compound & symmetry & method & V/N [Å³/atom] \\
\hline
Pr3DyO6 & R-3 & r²SCAN & 17.0 \\